Simulation summary

formula	symmetry	case	theory	remark	result
Li5ON	R3m, no. 160	-	HSE06+D3	-	computed Eg^dir 1.84 eV; ρ 1.72 g/cc; E_compound − E_competing phases 162 meV atom⁻¹
MgThI5Br	P1, no. 1	-	r2SCAN+U+rVV10	-	ρ 4.64 g/cc
TlCu2Se2	I4/mmm, no. 139	-	DFT-r2SCAN	-	ρ 7.64 g/cc; E_compound − E_competing phases -41 meV atom⁻¹; cohesive energy per atom 3.30 eV per atom; DOS(EF) 0.44 per eV per atom
YInO3 (yttrium indium oxide)	Pm, no. 6	-	revPBE	doubtful: it includes the strain energy of another functional's geometry	E_form -2.30 eV per atom
BaGa2Ge2O8	C2/c	-	r2SCAN+rVV10	-	E_form -2.23 eV per atom
TiSbI3Br4	P6_3mc, no. 186	-	DFT-HSE06	-	computed E_gap 2.35 eV
CaLaRh2P2	Imm2, no. 44	compare: mixture	DFT (LDA)	-	band gap calculated within the local density approximation 0.00 eV
Ge2CO2	I-4m2, no. 119	2D sheet, 4 layers	PBE+D3(BJ)	-	cleaving energy 0.38 J m⁻²